Computed values

DFT-r2SCAN gives Sc2InTe (space group P63/mmc) a magnetic moment of 0.00 μB/formula unit.

PBE0 predicts that CaHfB$_2$O$_6$ (space group R3) has a magnetic moment of 0.00 μB/formula unit.

DFT-r2SCAN gives In$_9$Ir$_4$La$_{11}$ (space group Cmmm) a magnetic moment per formula unit of 0.00 μB.

DFT-r2SCAN predicts that CdC$_2$N$_2$ (space group P$\bar{4}$3m) has a net magnetic moment of 0.00 μB per formula unit.

DFT-r2SCAN predicts that V$_3$Mn$_2$O$_8$ (space group C2/m) has a magnetic moment per formula unit of 0.00 μB.

DFT-r2SCAN gives MnO2 (space group I4/m) (remark: not the ground state) a total magnetic moment of 3.0 μB per formula unit.

r2SCAN+rVV10 gives AlAgP$_2$S$_6$ (space group P2$_1$) a magnetic moment per formula unit of 0.00 μB.

DFT-r2SCAN gives Ni$_4$KAs$_2$ (space group R$\bar{3}$m) a total spin moment of 0.00 μB per formula unit.

DFT-r2SCAN gives Al$_7$Au$_4$Sc$_3$ (space group C2/m) a total magnetic moment of 0.00 μB/formula unit.

DFT-r2SCAN gives FeCuBa$_2$S$_4$ (space group P$\bar{1}$) a net moment of 0.22 μB/formula unit.

DFT-r2SCAN predicts that Cu$_2$RbH$_3$ (space group Cmcm) has a magnetic moment per formula unit of 0.00 μB.

DFT (LDA) predicts that InAl$_2$Co$_4$Ge (space group Pmmm) (remark: another spin order may be lower) has a magnetic moment of 0.86 μB per formula unit.